| Crystal | Symmetry | Theory | AFQMC correction to the cohesive energy [eV per atom] |
|---|---|---|---|
| CaIrO3-type Al2O3 | - | AFQMC on cohesion (against r2SCAN) | -0.01 |
| Cu2Al2SeS3 | #5 | AFQMC on cohesion (against r2SCAN) | 0.03 |